Computed values

[r²SCAN with HSE06 band edges] double perovskite La2MgTiO6, N atom occupying an O lattice site (NO), 4e (0.26, 0.71, 0.04) (remark: further charges may be stable): no-phonon line energy for electron trapping by the defect in charge state 0 = 3.14 eV, relaxation energy E_rel (electron capture, initial charge 0) = 1.02 eV, average vibrational quantum for electron capture by a centre of charge 0 = 60 meV, Huang–Rhys factor (lower bound) for electron capture in the 0 charge state = 17.2, classical electron capture barrier ΔEb (initial charge 0) = 1.09 eV, peak emission energy Eem for electron capture at charge 0 (if radiative) = 2.11 eV
[r²SCAN with HSE06 band edges] fergusonite YNbO4 (space group C2/c), Y on Nb's site (remark: further charges may be stable): no-phonon line energy for electron trapping by the defect in charge state -1 = 3.80 eV, relaxation energy E_rel (electron capture, initial charge -1) = 1.15 eV, average vibrational quantum for electron capture by a centre of charge -1 = 50 meV, Huang–Rhys factor (lower bound) for electron capture in the -1 charge state = 23.1, classical electron capture barrier ΔEb (initial charge -1) = 1.52 eV, peak emission energy Eem for electron capture at charge -1 (if radiative) = 2.65 eV
[r²SCAN with HSE06 band edges] CaSnO3 (space group R-3), Ca vacancy (VCa): no-phonon line energy for electron trapping by the defect in charge state -1 = 2.93 eV, relaxation energy E_rel (electron capture, initial charge -1) = 1.15 eV, average vibrational quantum for electron capture by a centre of charge -1 = 52 meV, Huang–Rhys factor (lower bound) for electron capture in the -1 charge state = 21.9, classical electron capture barrier ΔEb (initial charge -1) = 0.69 eV, peak emission energy Eem for electron capture at charge -1 (if radiative) = 1.78 eV
[r²SCAN with HSE06 band edges] Sr3Al3Ge2SbO14 (space group P321), Sb vacancy (VSb) (remark: further charges may be stable): ZPL (h⁺ capture at q = -2) = 2.85 eV, Franck–Condon relaxation energy on hole trapping by the -2 charge state = 1.83 eV, Eem (radiative h⁺ capture, initial charge -2) = 1.02 eV, free-to-bound emission linewidth at room temperature (hole capture in charge state -2) = 0.74 eV